Calculated properties

With PET-OMat-S (machine-learned potential), we obtain for tetragonal CoAl2Cu in P4/mmm, tetragonal a volume of 12.4 Å³/atom.
With r²SCAN, we obtain for orthorhombic YNb2Ru5B2 in Cmmm, orthorhombic a volume of 13.9 Å³/atom.
Calculations on orthorhombic InGa5N6 in Pmc21, orthorhombic with r²SCAN yield a volume of 12.0 Å³/atom.
With r2SCAN+D3(BJ), we obtain for triclinic C14H12N2Se4 in P-1, triclinic a volume of 10.9 Å³/atom.
Calculations on rhombohedral Ni3Cu in R-3m, rhombohedral with r²SCAN yield a volume of 10.8 Å³/atom.
Calculations on trigonal NiCu3Ag2 in P-3m1, trigonal (ε_[0001] = +2%, uniaxial) with EAM (force field) yield a volume of 14.0 Å³/atom.
With SevenNet-l3i5 (machine-learned potential), we obtain for rhombohedral CdSnCl6 in R-3, rhombohedral a volume of 25.9 Å³/atom.
With GGA-PBEsol, we obtain for rhombohedral TiIn2AlO6 in R3, rhombohedral (+2% (0001) biaxial strain) a volume of 11.0 Å³/atom.
Calculations on tetragonal CaPtSiGe2 in I4mm, tetragonal (+2.4% (110) biaxial strain) with r²SCAN yield a volume of 19.4 Å³/atom.
With r²SCAN, we obtain for Sr4Pd3In in Pmm2 a volume of 29.6 Å³/atom.
Calculations on cubic TaCu2 in Fd-3m, cubic with MACE-MPA-0 (machine-learned potential) yield a volume of 13.7 Å³/atom.
Calculations on monoclinic La4RuN in C2/m, monoclinic with r2SCAN+rVV10 yield a volume of 29.1 Å³/atom.
With r²SCAN, we obtain for trigonal ordered Hf0.25Ti0.75Zn2 in P3m1, trigonal a volume of 15.1 Å³/atom.
With r²SCAN, we obtain for monoclinic Ca2Au3Zn2 in C2/m, monoclinic a volume of 20.5 Å³/atom.
Calculations on monoclinic In5Ga2Bi5 in C2/m, monoclinic with r2SCAN+rVV10 yield a volume of 28.5 Å³/atom.
Calculations on tetragonal ordered CaNi2Ge0.5Si1.5 in P-4m2, tetragonal with r²SCAN yield a volume of 15.2 Å³/atom.